DFT results

formula	symmetry	case	theory	remark	formation energy with the Fermi level at midgap [eV]
8H-carborundum	-	B substituting for C, site 2b at 1/3 2/3 0.22, in the growth that favours it most	r2SCAN with HSE06 band edges	-	1.61
monoclinic holmium orthotantalate	C2/c	Cl substituting for O, site 8f at 0.16 0.29 0.66, in the growth that favours it most	r2SCAN with HSE06 band edges	further charges may be stable	1.29